{"compound": "GaInO3", "space_group": "R-3", "method": "PBEsol", "lowest optical phonon at the zone centre (negative if imaginary) [cm⁻¹]": 131.1}
{"compound": "HfZrAlN3", "space_group": "I4mm", "method": "PET-OMAD-S (machine-learned potential)", "lowest optical phonon at the zone centre (negative if imaginary) [cm⁻¹]": 79.60}
{"compound": "MoSeTe", "space_group": "R3m", "method": "PBE+D3(BJ)", "lowest optical phonon at the zone centre (negative if imaginary) [cm⁻¹]": 139.0, "mean lattice thermal conductivity at 300 K [W/(m K)]": 20.22, "lattice thermal conductivity across the c axis at 300 K [W/(m K)]": 28.32, "lattice thermal conductivity along the c axis at 300 K [W/(m K)]": 4.017, "mean lattice thermal conductivity at 300 K with a single isotope of each element [W/(m K)]": 21.71}
{"compound": "YAl2N3", "space_group": "#164", "method": "PBEsol", "lowest optical phonon at the zone centre (negative if imaginary) [cm⁻¹]": 138.1}
{"compound": "Ge3C", "space_group": "P3m1", "method": "PBEsol", "lowest optical phonon at the zone centre (negative if imaginary) [cm⁻¹]": 64.16}
{"compound": "TiWN", "space_group": "#129", "method": "PET-MAD-S 1.6 (machine-learned potential)", "lowest optical phonon at the zone centre (negative if imaginary) [cm⁻¹]": 77.00}
{"compound": "CaGaSiH", "space_group": "#156", "system": "+3% biaxial strain in the (0001) plane, other dimensions held", "method": "MACE-MPA-0 (machine-learned potential)", "lowest optical phonon at the zone centre (negative if imaginary) [cm⁻¹]": 127.2}
{"compound": "Y2NiSi3", "space_group": "P-6m2", "method": "PET-OMat-S (machine-learned potential)", "lowest optical phonon at the zone centre (negative if imaginary) [cm⁻¹]": 100.9}